First-principles data

tetragonal BaAg$_4$Zn$_4$ (No. 87) | PBEsol | cell volume (Z = 2) 370.3 Å³
bismuth ruthenate pyrochlore | SCAN | unit cell volume 1102 Å³ | number of atoms in the cell 88
trigonal Y$_3$Sc$_2$AlN$_6$ (No. 156) | PBE | cell volume 151.4 Å³ | number of atoms in the cell 12 | volume per atom 12.61 Å³
CuAl8 (I4/mmm) | MACE-MPA-0 (machine-learned potential) | volume of the unit cell 285.7 Å³ | number of atoms in the cell 18 | volume per atom 15.87 Å³
orthorhombic Ni$_6$GaAs$_5$ (No. 59) | r²SCAN+rVV10 | unit-cell volume 331.7 Å³ | number of atoms in the cell 24
zinc-blende SiGe (F-43m) | LDA | unit-cell volume 167.5 Å³ | number of formula units Z 4
rhombohedral IrWO$_6$ (No. 148) | r²SCAN+U | unit cell volume (hexagonal axes) 310.3 Å³ | number of atoms in the cell 24 | volume per atom 12.93 Å³
W5Cu (P4/mmm) | BEEF-vdW | unit cell volume (Z = 1) 93.40 Å³
orthorhombic ZrIrB (No. 62) | PBE | conventional cell volume 165.7 Å³ | number of atoms in the cell 12
orthorhombic Hf$_2$ScPt$_2$Ag$_3$ (No. 38) | MACE-MPA-0 (machine-learned potential) | unit cell volume (16 atoms) 309.2 Å³ | volume per atom 19.33 Å³
SnBiTe3 (P-31m) | vdW-DF-C09 | unit cell volume (10 atoms) 351.8 Å³ | volume per atom 35.18 Å³
rhombohedral Ag$_3$NbSe$_3$Te (No. 160) | PET-OMAD-S (machine-learned potential) | unit-cell volume (hexagonal axes, Z = 3) 693.0 Å³
SrAu2Ge2 (I4/mmm) | r2SCAN | unit cell volume (10 atoms) 214.5 Å³
tetragonal Nb$_4$RhP (No. 124) | r2SCAN | cell volume V 196.8 Å³ | number of atoms in the cell 12 | volume per atom 16.40 Å³
monoclinic ordered Sn$_{0.5}$Si$_{0.5}$SSe (No. 10) | rev-vdW-DF2 | unit cell volume (6 atoms) 138.3 Å³
tetragonal TiTaCo$_6$ (No. 123) | LDA | unit cell volume 87.64 Å³ | number of atoms in the cell 8 | volume per atom 10.95 Å³